r2SCAN+rVV10 run on Sr₈Bi₅Cl [I4̄] finished: total magnetic moment per formula unit = 0.00 μB
PBEsol run on Zn₂GeVP₄ [I4̄] (remark: another spin order may be lower) finished: total magnetic moment per formula unit = 0.94 μB
r2SCAN run on Rh₅Si₄ [P2₁/m] finished: total magnetic moment per formula unit = 0.00 μB
PBEsol run on L10 NiFe [P4/mmm] finished: total magnetic moment per formula unit = 3.20 μB
r2SCAN+rVV10 run on Cu2Mn3GaO8 [P43212] (remark: the magnetic order is undecided) finished: total magnetic moment per formula unit = 0.00 μB
PBE run on Rb₂SnBi₂ [Ibam] finished: total magnetic moment per formula unit = 0.00 μB
r2SCAN run on MgNiIr [P4322] finished: total magnetic moment per formula unit = 0.00 μB
MVS run on AgCoNi₂ [Imm2] (remark: another spin order may be lower) finished: total magnetic moment per formula unit = 3.28 μB